With DFT-PBE, we obtain for FeLa2NaO6 in P21/c, monoclinic a volume of the unit cell of 257.4 Å³ and a number of atoms in the cell of 20.

Calculations on PdTe2 (palladium ditelluride) in Pa-3, cubic with rev-vdW-DF2 yield a volume of the unit cell (Z = 4) of 293.6 Å³.

With SevenNet-0+D3(BJ) (machine-learned potential), we obtain for ZrAl2PbO6 in R32, rhombohedral a volume of the unit cell (hexagonal axes) of 314.1 Å³, a number of formula units Z of 3 and a volume per atom of 10.47 Å³.

With BEEF-vdW, we obtain for GaTb4SbS9 in Aea2, orthorhombic a volume of the unit cell (120 atoms) of 2723 Å³.

With DFT-PBEsol, we obtain for Ga2Al2AsSb3 in R3m a volume of the unit cell (hexagonal axes, 24 atoms) of 657.6 Å³ and a volume per atom of 27.40 Å³.

With PET-OMAD-S (machine-learned potential), we obtain for Ca3PCl3 in Pm-3m, cubic a volume of the unit cell of 177.6 Å³ and a number of atoms in the cell of 7.

Calculations on Sc3Sb2Se in P-3m1 with DFT-r2SCAN yield a volume of the unit cell of 142.3 Å³ and a number of formula units Z of 1.

Calculations on InMg in Pm-3m, cubic with DFT-r2SCAN yield a volume of the unit cell (2 atoms) of 45.64 Å³.

Calculations on BeAg11Mg4 in I4/mmm, tetragonal with DFT-r2SCAN yield a volume of the unit cell of 543.0 Å³ and a number of atoms in the cell of 32.

Calculations on HfGe in Cmcm, orthorhombic with r²SCAN-L yield a volume of the unit cell of 145.5 Å³, a number of atoms in the cell of 8 and a volume per atom of 18.18 Å³.

With PET-OMAD-S (machine-learned potential), we obtain for GeSi4 in R3m, rhombohedral a volume of the unit cell (hexagonal axes) of 614.6 Å³, a number of formula units Z of 6 and a volume per atom of 20.49 Å³.

With DFT-HSE06, we obtain for Lu2PdPtP2 in Cm a volume of the unit cell (Z = 2) of 217.8 Å³.

Calculations on InSe (indium(II) selenide) in Pnma, orthorhombic with MACE-MPA-0 (machine-learned potential) yield a volume of the unit cell (8 atoms) of 213.2 Å³ and a volume per atom of 26.65 Å³.

Calculations on BaPbF6 (barium hexafluoroplumbate(IV)) in R-3m, rhombohedral with DFT-PBE yield a volume of the unit cell (hexagonal axes, 24 atoms) of 401.5 Å³.

With DFT-r2SCAN, we obtain for pyrochlore bismuth ruthenium oxide a volume of the unit cell of 1104 Å³ and a number of formula units Z of 8.

Calculations on Th4N4I3Br in I4mm with DFT-PBEsol yield a volume of the unit cell of 604.8 Å³, a number of formula units Z of 2 and a volume per atom of 25.20 Å³.